compound & symmetry & system & functional & remark & result & experiment \\
\hline
trigonal S$_5$TeV$_2$Zr & P3m1, No. 156 & - & r2SCAN+D3(BJ) & without LO-TO splitting & highest zone-center phonon frequency 394 cm⁻¹ & - \\
Ir$_2$Si/6H-SiC(000-1) metal-semiconductor junction & - & - & r2SCAN with HSE06 band edges & this method failed its lab check & electron barrier 1.16 eV; hole barrier 1.75 eV & - \\
monoclinic lead(II) tellurate & C2/c, No. 15 & - & r2SCAN meta-GGA & - & elastic constant (C46) -9.1 GPa & - \\
P21/m HfTe3(001) on P63/mcm Sc5Ge3(10-10) & - & - & r2SCAN+rVV10 & - & work of separation 2.04 J/m²; shortest distance across 2.80 Å; contact potential 1.74 eV & - \\
tetragonal Ga$_4$PtRh$_3$Sr$_2$ & P-4m2, No. 115 & - & r2SCAN meta-GGA & - & absorption of a small sphere in water (400 to 700 nm) 21 μm²/μm³; absorption of a small sphere in water (700 to 1350 nm) 4.7 μm²/μm³ & - \\
Cu2InGaO4 & P-3m1 & - & HSE06 hybrid DFT & - & net magnetic moment 0.0 μB per atom & - \\
rhombohedral germanium monophosphide & R3m, No. 160 & - & r2SCAN meta-GGA & - & density 3.76 g/cm³; energy above competing phases 6 meV/atom; cohesive energy 3.65 eV/atom & GeP (tetragonal high-pressure phase (distorted NaCl), quenched, I4mm): density 4.9 g/cm³ (X-ray density) \\
rhombohedral CoO$_6$ReSr$_2$ & R-3, No. 148 & - & HSE06 hybrid DFT & - & calculated band gap 1.1 eV & - \\
tetragonal La$_2$MgNi$_4$Sn$_3$ & P-4m2, No. 115 & - & r2SCAN meta-GGA & - & mean Bader charge (La) 1.50 e; mean Bader charge (Mg) 1.45 e; mean Bader charge (Ni) -0.83 e; mean Bader charge (Sn) -0.38 e & - \\
MgAl4SiP6 & P21 & - & HSE06 hybrid DFT & - & calculated band gap 2.4 eV & - \\
Hf2NbN3 & C2/m & - & r2SCAN meta-GGA & - & field gradient Vzz (Nb) -0.62 ×10²¹ V/m²; field gradient's asymmetry (Nb) 0.64; quadrupole coupling size (Nb) 4.83 MHz; highest NQR line (Nb) 0.778 MHz & - \\
HfZr2TiCu2 & P4mm & - & r2SCAN meta-GGA & - & states at Fermi level with spin-orbit coupling 0.54 per eV per atom; cohesive energy with spin-orbit coupling 5.06 eV/atom & - \\
tetragonal Al$_6$HfV & P4/mmm, No. 123 & - & r2SCAN meta-GGA & - & states at the Fermi level 0.26 per eV per atom & - \\
rhombohedral Ga$_7$P$_4$Sb$_3$ & R3m, No. 160 & - & r2SCAN meta-GGA & - & formation energy -0.3 eV per atom & - \\
rhombohedral Al$_7$Y$_6$ & R-3m, No. 166 & - & r2SCAN meta-GGA & - & nearest neighbours (Al–Al) 2.80 Å; nearest neighbours (Y–Y) 3.08 Å & - \\
trigonal In$_2$MgPd$_2$ & P-3m1, No. 164 & - & r2SCAN meta-GGA & - & quadrupole coupling size (Pd) 42.0 MHz; highest NQR line (Pd) 12.6 MHz; field gradient Vzz (In) -13.4 ×10²¹ V/m²; field gradient's asymmetry (In) 0.00; quadrupole coupling size (In) 250 MHz; highest NQR line (In) 41.7 MHz & - \\
orthorhombic Al$_3$CuRu$_2$ & Cmmm, No. 65 & - & r2SCAN meta-GGA & - & elastic constant (C44) 135 GPa; elastic constant (C55) 132 GPa; elastic constant (C66) 84.6 GPa & - \\
monoclinic Cl$_4$GeRb$_2$ & C2/m, No. 12 & - & RS-DDH & - & calculated smallest direct gap 5.075 eV & - \\
Be2SnGeP4 & I-4 & Ga on Ge's site & a hydrogen-like model (on r2SCAN's band mass) & a hydrogen-like estimate & defect's acceptor level, above the valence-band top 0.04 eV; defect's deepest level, from the nearer band edge 0.04 eV & - \\
wurtzite aluminium nitride & - & substitutional Pt on the Al site, at the chemical potential limit most favorable to the defect & r2SCAN with HSE06 band edges & - & formation energy with Fermi level at valence band top (charge -3) 17.06 eV & - \\
monoclinic AgGaO$_5$Se & C2/c, No. 15 & - & r2SCAN meta-GGA & - & bulk modulus 91 GPa & - \\
rhombohedral CdHgTe$_2$ & R3m, No. 160 & - & HSE06+D3 & - & net magnetic moment 0.0 μB per atom & - \\
tetragonal Co$_9$Ga$_2$Zn & P4/mmm, No. 123 & -3% (001) biaxial strain & DFT (PBEsol) & - & density of states within about 0.4 eV of the Fermi level 1.431 states/eV per atom; spin polarisation near the Fermi level -70.74 %; largest spin moment on one atom 1.522 μB; mean in-plane stress, positive in tension -5.243 GPa & - \\
orthorhombic AlBMgO$_4$ & Pnma, No. 62 & temperature: 300 & Boltzmann equation in PET-MAD, on a structure that the potential relaxed and DFT didn't & - & share of the lattice thermal conductivity that is tunnelling between modes at 300 K by the Boltzmann equation in a learned potential 2.95 %; share of the heat-carrying phonons' scattering that is by four-phonon collisions at 300 K by the Boltzmann equation in a learned potential 3.1 %; free path beyond which half of the heat is carried at 300 K by the Boltzmann equation in a learned potential 39.1 nm; lattice thermal conductivity along a at 300 K by the Boltzmann equation in a learned potential 21.83 W/(m K); lattice thermal conductivity along b at 300 K by the Boltzmann equation in a learned potential 11.68 W/(m K); lattice thermal conductivity along c at 300 K by the Boltzmann equation in a learned potential 21.02 W/(m K) & - \\